Formula	Space group	Method	Result
HgCdAsBr	R3m	DFT-PBEsol	unit cell volume (hexagonal axes, 12 atoms) 370.0 Å³; volume per atom 30.83 Å³
Cr2SrAs2	I4/mmm	DFT-r2SCAN	volume of the conventional unit cell (Z = 2) 208.8 Å³; volume per atom 20.88 Å³
Ir18Os6Ho8B5	Pm-3m	DFT-r2SCAN	unit cell volume (37 atoms) 556.9 Å³
Rh4Ti3Al	Im-3m	MACE-MPA-0 (machine-learned potential)	unit-cell volume (Z = 2) 233.0 Å³
Co4Au3NaO8	Imm2	DFT-PBEsol	volume of the conventional unit cell (32 atoms) 345.8 Å³
CdBaSeSO8	P1	DFT-r2SCAN	unit-cell volume 169.4 Å³; number of formula units Z 1
TaInO4	Cmmm	PET-OMAD-S (machine-learned potential)	unit cell volume 148.3 Å³; number of atoms in the cell 12
TiZnBi2O6	P1	r²SCAN+D4	volume of the conventional unit cell (Z = 1) 150.9 Å³